## B1 lanthanum monophosphide
BEEF-vdW results
cell volume (Z = 4): 223.4 Å³

## TaSbAs (No. 1)
PET-MAD-S 1.6 (machine-learned potential) results
cell volume (Z = 2): 122.2 Å³